Within hybrid DFT (HSE06), MnTa₂S₆ (space group P1̄) is found to have an electronic part of the relative permittivity (ε_el) of 8.70, an index of refraction of 2.95, a n_max − n_min of 1.232, a reflectance R (hν < E_g) of 0.244 and an electronic polarizability of 32.7 Å³ per formula unit.
Within hybrid DFT (HSE06), BaLaCrO4 (space group I4mm) is found to have an electronic part of the relative permittivity (ε_el) of 4.54, an index of refraction of 2.13, a n_max − n_min of 0.053, a reflectance R (hν < E_g) of 0.130 and an electronic polarizability of 12.8 Å³ per formula unit.
Within r2SCAN and r2SCAN+rVV10, ZrSnTe4 (space group Cmc21) is found to have an electronic part of the relative permittivity (ε_el) of 12.7, an ε_ionic of 3.59, an index of refraction of 3.56, a n_max − n_min of 0.802, a reflectance R (hν < E_g) of 0.315 and an electronic polarizability of 36.5 Å³ per formula unit.
Within HSE06, on the structure from r2SCAN+U, CaFeSbO5 (space group C2/c) is found to have an electronic part of the relative permittivity (ε_el) of 3.70.
CuFe₅O₈ (space group F4̄3m) was studied in PBEsol+U, where its electronic part of the relative permittivity (ε_el) equals 7.65, its ε_ionic equals 11.0, its index of refraction equals 2.77, its n_max − n_min equals 0.000, its reflectance R (hν < E_g) equals 0.220 and its electronic polarizability equals 24.7 Å³ per formula unit.
rhombohedral FeF3 (space group R-3c) was studied in hybrid DFT (HSE06), where its electronic part of the relative permittivity (ε_el) equals 2.59, its index of refraction equals 1.61, its n_max − n_min equals 0.021, its reflectance R (hν < E_g) equals 0.054 and its electronic polarizability equals 4.23 Å³ per formula unit. Experiment gives it a refractive index of 1.54 (rhombohedral, single crystal, at 525 nm).
Within DFT (r2SCAN), Na₃Sm₄BiRh₅Ta₃O₂₄ (space group P2₁/m) is found to have an electronic part of the relative permittivity (ε_el) of 7.19, a frequency of the lowest-lying optical mode of 39 1/cm, a wavenumber of the highest vibrational mode at the Brillouin zone center with TO–LO splitting of 924 1/cm, a largest principal component of the Born dynamical charge on tantalum of 11.71 e and a highest principal index of refraction of 2.71.
ErTaO₄ (space group C2/c) was studied in DFT (r2SCAN), where its electronic part of the relative permittivity (ε_el) equals 4.32, its ε_ionic equals 14.3, its index of refraction equals 2.08, its n_max − n_min equals 0.120, its reflectance R (hν < E_g) equals 0.123 and its electronic polarizability equals 9.00 Å³ per formula unit.
Within hybrid DFT (HSE06), TaNbO₅ (space group Cc) is found to have an electronic part of the relative permittivity (ε_el) of 4.71, an index of refraction of 2.17, a n_max − n_min of 0.243, a reflectance R (hν < E_g) of 0.136 and an electronic polarizability of 12.0 Å³ per formula unit.
Within hybrid DFT (HSE06), SrTiSi₃O₉ (space group P6̄c2) is found to have an electronic part of the relative permittivity (ε_el) of 2.95, an index of refraction of 1.72, a n_max − n_min of 0.047, a reflectance R (hν < E_g) of 0.070 and an electronic polarizability of 17.0 Å³ per formula unit.
LaMg3Sb3 (space group P63/mmc) was studied in HSEsol, where its electronic part of the relative permittivity (ε_el) equals 10.42, its lowest zone-centre optical mode frequency equals -74 1/cm and its wavenumber of the highest vibrational mode at the Brillouin zone center with TO–LO splitting equals 320 1/cm.
Within r2SCAN+U and HSE06, V2SiO4 (space group Pnma) is found to have an electronic part of the relative permittivity (ε_el) of 3.54, an ε_ionic of 2.69, an index of refraction of 1.88, a n_max − n_min of 0.045, a reflectance R (hν < E_g) of 0.094 and an electronic polarizability of 8.48 Å³ per formula unit.